Simulation summary

Q: What does r²SCAN give for MgIrSb (F-43m)?
A: The mean Bader charge (Mg) is 1.61 e, the mean Bader charge (Ir) is -1.79 e and the mean Bader charge (Sb) is 0.19 e.

Task: estimate the r²SCAN result for LuCuAl (P-62m).
Answer: mean Bader charge (Lu) 1.52 e, mean Bader charge (Cu) -1.97 e and mean Bader charge (Al) 0.46 e

Q: What does r²SCAN give for K3NbO(AsO4)2 (Pnma)?
A: The mean Bader charge (K) is 0.88 e, the mean Bader charge (Nb) is 2.87 e, the mean Bader charge (As) is 2.81 e and the mean Bader charge (O) is -1.24 e.

Task: estimate the r²SCAN result for CsHg(CO3)2 (C2/c).
Answer: mean Bader charge (Cs) 0.93 e, mean Bader charge (Hg) 1.16 e, mean Bader charge (C) 2.37 e and mean Bader charge (O) -1.14 e

Q: What does r²SCAN give for Ba2RhPtGa (P4/nmm)?
A: The mean Bader charge (Ba) is 1.23 e, the mean Bader charge (Rh) is -0.78 e, the mean Bader charge (Pt) is -1.47 e and the mean Bader charge (Ga) is -0.20 e.

Q: What does r²SCAN give for ZrNiAl (P-62m)?
A: The mean Bader charge (Zr) is 1.49 e, the mean Bader charge (Ni) is -2.41 e and the mean Bader charge (Al) is 0.91 e.

Task: estimate the r²SCAN result for Ba6PtAgAu (P-31c).
Answer: mean Bader charge (Ba) 0.89 e, mean Bader charge (Pt) -1.98 e, mean Bader charge (Ag) -1.66 e and mean Bader charge (Au) -1.70 e

Q: What does r2SCAN+rVV10 give for Rb2HgTcCl6 (C2/m)?
A: The mean Bader charge (Rb) is 0.88 e, the mean Bader charge (Hg) is 0.02 e, the mean Bader charge (Tc) is 1.72 e and the mean Bader charge (Cl) is -0.58 e.

Q: What does r²SCAN give for NiGaSi (F-43m)?
A: The mean Bader charge (Ni) is -0.74 e, the mean Bader charge (Ga) is 0.52 e and the mean Bader charge (Si) is 0.22 e.

Q: What does r²SCAN give for Hf4CoGa3 (Pmm2)?
A: The mean Bader charge (Hf) is 1.38 e, the mean Bader charge (Co) is -1.48 e and the mean Bader charge (Ga) is -1.35 e.

Q: What does r2SCAN+rVV10 give for Fr2RbAsCl6 (Fm-3m)?
A: The mean Bader charge (Fr) is 0.90 e, the mean Bader charge (Rb) is 0.84 e, the mean Bader charge (As) is 1.39 e and the mean Bader charge (Cl) is -0.67 e.

Q: What does r²SCAN give for Mg4Co7P6 (Im-3m)?
A: The mean Bader charge (Mg) is 1.65 e, the mean Bader charge (Co) is -0.18 e and the mean Bader charge (P) is -0.90 e.